Formula & Symmetry & System & Theory & Remark & Result \\
\hline
La8RhGe5 & I-4 & - & PBEsol+DMFT & - & maximum long-time d-shell magnetic moment in the paramagnetic phase 0.020 μ_B; max. d-shell μ$_{inst}$ 1.180 μ_B \\
MnNi$_6$Ir & P4/mmm & - & r2SCAN meta-GGA & - & intraband plasma frequency 5.48 eV; rms band velocity at the Fermi level 3.72 ×10⁵ m/s; bulk resistivity × electron mean free path 8.86 ×10⁻¹⁶ Ω m²; minimum plasma energy ħω_p 5.47 eV; maximum plasma frequency 5.48 eV; resistivity–mean free path product along the best axis 8.31 ×10⁻¹⁶ Ω m² \\
TlCaAl3Si5O16 & P-1 & - & HSE06 hybrid DFT & - & calculated E$_g$^dir 5.83 eV \\
Sc$_2$Au$_3$ & I4/mmm & - & r2SCAN meta-GGA & - & 400–700 nm absorption cross section per volume of a sphere in water in the small-particle limit 15 μm²/μm³; 700–1350 nm absorption cross section per volume of a sphere in water in the small-particle limit 8.9 μm²/μm³ \\
InGaTeO6 & P321 & temperature: 300 & Boltzmann equation in the hybrid HSE06 & - & κ$_l$,avg (HSE06, T = 300 K) 8.7 W/(m·K); phonon thermal conductivity κ$_{ph}$ in the direction where it is lowest, from the Boltzmann equation with HSE06 at room temperature 8.58 W/(m·K); max/min LTC anisotropy at room temperature (DFT-HSE06 + BTE) 1.04; average fractional linewidth Γ/ω at room temperature from the HSE06 phonon BTE 1.37 %; relative coherence contribution to the lattice thermal conductivity at room temperature (BTE, HSE06) 5.34 % \\
Ti$_2$GaN & R$\bar{3}$m & +2.25% shear strain between [1-100] and [0001] & r2SCAN meta-GGA & without LO-TO splitting & highest-frequency Γ mode without LO–TO splitting 601 cm^-1 \\
Rb2CdCl4 & I4/mmm & (110) surface, ending in half a plane of Cl over Rb2CdCl2 & r²SCAN+rVV10 & - & change in distance of the outermost Cl atoms from the slab midplane on relaxation -0.20 Å \\
CaLaZn$_2$Ga$_2$ & P$\bar{3}$m1 & - & r2SCAN meta-GGA & - & stiffness matrix element C$_{11}$ 141 GPa; stiffness matrix element C$_{12}$ 24.5 GPa; stiffness matrix element C$_{13}$ 32.8 GPa; stiffness matrix element C$_{33}$ 65.0 GPa; stiffness matrix element C$_{44}$ 45.8 GPa; stiffness matrix element C$_{14}$ -2.1 GPa \\
Ge5P6 & C2/m & (401) surface & r2SCAN meta-GGA & may be polar & surface energy 0.09 J/m² \\
K$_3$La$_2$ScSe$_6$ & C2/m & - & r²SCAN+rVV10 shifted to the HSE06 gap & - & n(0) 2.29; clamped-ion dielectric permittivity ε(∞) 5.26; index of refraction at 589 nm 2.46; zero-frequency electronic birefringence Δn(0) 0.144; refractive-index anisotropy at 589 nm 0.201; Abbe number V$_d$ 9.4 \\
RbLiSe & P4/nmm & - & r²SCAN+rVV10 shifted to the HSE06 gap & - & photon energy at which the direct absorption coefficient reaches 1 μm⁻¹ 3.48 eV; calculated onset–gap separation (E$_{onset}$ − E$_{gap}$) 0.10 eV; photon energy at which the direct absorption coefficient reaches 10 μm⁻¹ 4.09 eV; coefficient of direct absorption for 589 nm light 0.00 per μm; ideal PCE at 0.5 μm absorber thickness (direct transitions only) 1.3 % \\
cubic Ge(111)/antifluorite Be$_2$C(111) heterostructure & - & - & r²SCAN+rVV10 with HSE06 band edges & - & valence band offset of Ge with respect to Be$_2$C 0.512 eV; conduction band offset of Ge with respect to Be$_2$C -0.726 eV \\
4H SiC(11$\bar{2}$0) covered by pyroxene-type BiGaO$_3$(010) & - & - & r²SCAN+rVV10 & - & W$_{sep}$ 1.21 J/m²; d$_{min}$ (film–substrate) 1.72 Å; interface dipole potential step ΔV -2.24 eV \\
Al$_4$N$_3$P & Cm & - & HSE06 hybrid DFT & doubtful: it includes the strain energy of another functional's geometry & enthalpy of formation -1.05 eV per atom \\
HfOs on β-Ga$_2$O$_3$(001) & - & - & r²SCAN with HSE06 band edges & this method failed its lab check & φ$_{Bn}$ 0.37 eV; φ$_{Bp}$ 3.82 eV \\
Sc$_3$Tl$_2$InTe$_6$ & C2/m & - & HISS & - & calculated smallest direct gap 0.992 eV \\